First-principles data

Ni2ZnAl2 in P-3m1 was studied in r2SCAN meta-GGA, where its magnetic moment per formula unit equals 0.00 μB.
MoTi2Te6 in C2/m, monoclinic was studied in HSE06 hybrid DFT (remark: other calculations of this phase find no net moment), where its M_tot equals 1.84 μB per formula unit.
RuTaK2O6 in Fm-3m, cubic was studied in rev-vdW-DF2+SOC (remark: other calculations of this phase find no net moment), where its magnetic moment per formula unit equals 1.37 μB.
Within r²SCAN+rVV10, Bi3Pd3Y in P63/mmc, hexagonal is found to have a net moment of 0.00 μB/formula unit.
Al3Y6O in Cmc21, orthorhombic was studied in r2SCAN meta-GGA, where its total magnetic moment equals 0.73 μB/formula unit.
Rb3Sb7 in R3m, rhombohedral was studied in HSEsol, where its magnetic moment per formula unit equals 0.00 μB.
Within r2SCAN meta-GGA, Zr28Ti8In9Pb4C20Bi7Te in Cm, monoclinic is found to have a net moment of 0.00 μB/formula unit.
Al2Ni2CoFe in P-3m1, trigonal was studied in r2SCAN meta-GGA, where its magnetic moment equals 0.00 μB/formula unit.
Li7Fe6O12F in R-3 was studied in r²SCAN+U, where its magnetic moment equals 0.00 μB per formula unit.
Within r²SCAN+U+rVV10, MoSeF7 in P-3m1, trigonal (remark: the magnetic order is undecided) is found to have a net moment m per formula unit of 0.1 Bohr magnetons.
Within r²SCAN+rVV10, Hg2SnSe2 in R-3m is found to have a net moment m per formula unit of 0.00 Bohr magnetons.
Within r2SCAN meta-GGA, Zn3Cu2CaO6 in P31m, trigonal (remark: another spin order may be lower) is found to have a magnetic moment of 2.00 μB per formula unit.
PuCs5O6 in C2/m, monoclinic was studied in r2SCAN meta-GGA, where its magnetic moment equals 1.00 μB per formula unit.
Within r²SCANh, CaCr2O7 (calcium dichromate) in P21, monoclinic is found to have a M_tot of 0.00 μB per formula unit.
Nb2Ba2TeO10 in Pbca, orthorhombic was studied in r2SCAN meta-GGA, where its M_tot equals 0.00 μB per formula unit.
BiPbAsTe in P4/mmm, tetragonal was studied in vdW-DF3-opt2, where its total magnetic moment equals 0.00 μB/formula unit.
LiSiB in F-43m, cubic was studied in r2SCAN meta-GGA, where its net magnetic moment equals 0.00 μB per formula unit.
RhCo3Ru2 in Pmm2, orthorhombic was studied in r2SCAN meta-GGA (remark: doubtful: two programs disagree under PBEsol; another spin order may be lower), where its total spin moment per formula unit equals 7.01 μB.
Within BLYP, SnCrO2 in P63/mmc, hexagonal is found to have a M_tot of 2.95 μB per formula unit.
VTi3LaN5 in Pmmn, orthorhombic was studied in DFT (PBEsol), where its total spin moment equals 0.00 μB/formula unit.
Pd11MgP2 in P4/mmm, tetragonal was studied in r2SCAN meta-GGA, where its net magnetic moment equals 0.00 μB/formula unit.
Within HSE06+D3(BJ), VOBr (vanadium(III) oxybromide) in Pmmn, orthorhombic (remark: other calculations of this phase find no net moment) is found to have a total magnetic moment of 2.00 μB per formula unit.
Within r2SCAN meta-GGA, alpha-strontium cyanamide in Pnma, orthorhombic is found to have a net magnetic moment of 0.00 μB/formula unit.
Within r²SCAN+rVV10, AlZr2Sb2 in P1, triclinic (remark: the magnetic order is undecided) is found to have a magnetic moment of 0.02 μB/formula unit.
Within r2SCAN meta-GGA, Ni16Mg6As7 in Fm-3m, cubic is found to have a net moment m per formula unit of 0.00 Bohr magnetons.
Hf3Ta2Si3B in P63/mcm was studied in r2SCAN meta-GGA, where its total magnetic moment per formula unit equals 0.00 μB.
NaNbSeS in P63mc was studied in r²SCAN+rVV10, where its magnetic moment equals 0.00 μB/formula unit.
Within r²SCAN+rVV10, Sn2Ag2Te3 in P21/c, monoclinic is found to have a magnetic moment per formula unit of 0.00 μB.
Within r2SCAN meta-GGA, Sc12C5S7 in C2/m, monoclinic is found to have a net magnetic moment of 0.00 μB per formula unit.
beta-silicon triboride was studied in r2SCAN meta-GGA, where its total magnetic moment equals 0.00 μB per formula unit.
Within r2SCAN meta-GGA, WMoSi4 in P4/mmm is found to have a net moment per formula unit of 0.00 μB.
Within DFT (PBE), AlZnLiF6 in P-31c, trigonal is found to have a net moment of 0.00 μB/formula unit.